r2SCAN+D3(BJ) gives an isolated sheet of CrS6Ta2 in #12 (2-layer) an energy of cleavage of 0.4 J/m².